Computed values

ZrTa2 (P6_3/mmc) was studied in DFT (r2SCAN), where its mean Bader basin volume (Zr) equals 16.3 Å³ and its mean Bader basin volume (Ta) equals 21.9 Å³.
Within r2SCAN+rVV10, La4SiTe3 (I4/mmm) is found to have a plasma frequency of 3.52 eV, a rms Fermi velocity of 5.97 ×10⁵ m/s, a resistivity times mean free path of 24.5 ×10⁻¹⁶ Ω m², a lowest plasma frequency of 3.11 eV, a highest plasma frequency of 3.71 eV and a resistivity times mean free path along best axis of 22.3 ×10⁻¹⁶ Ω m².
Within hybrid DFT (HSE06), Be3ReO3N2H (Pm) is found to have a calculated least direct gap of 2.80 eV.
Cs2AgCl7 (I4/mmm) was studied in DFT (LDA), where its bulk modulus equals 27 GPa.